Y5Zn2Sb [I4/mcm]
functional: r2SCAN meta-GGA
ΔHf: -0.58 eV atom⁻¹